Simulation summary

formula & space group & method & result \\
\hline
orthorhombic FeCo$_2$Ni$_5$ & Cmmm, orthorhombic & SevenNet-0 (machine-learned potential) & conventional cell volume 174.5 Å³; number of formula units Z 2 \\
cubic Y$_2$CoZn & Fm$\bar{3}$m, cubic & DFT (PBEsol) & conventional cell volume (Z = 4) 313.9 Å³ \\
orthorhombic Cs$_2$CoO$_3$ & Cmcm, orthorhombic & r²SCAN+U & conventional cell volume (24 atoms) 455.5 Å³ \\
KLi2CeI6 & R3 & r²SCAN+U & conventional cell volume (hexagonal axes) 1181 Å³; number of atoms in the cell 30 \\
Y2ZrNiCu2Al3 & Amm2 & r2SCAN meta-GGA & conventional cell volume (Z = 2) 322.4 Å³ \\
Na4Cr3Mn3O12 & F222 & PBE+U & conventional cell volume (88 atoms) 954.8 Å³ \\
tetragonal YTa$_2$Rh$_3$ & P4/mmm, tetragonal & HSE06 hybrid DFT & conventional cell volume 105.7 Å³; number of atoms in the cell 6; volume per atom 17.62 Å³ \\
tetragonal Mg$_4$Pt$_5$ZnGe$_5$ & I$\bar{4}$m2, tetragonal & r2SCAN meta-GGA & conventional cell volume (30 atoms) 544.5 Å³; volume per atom 18.15 Å³ \\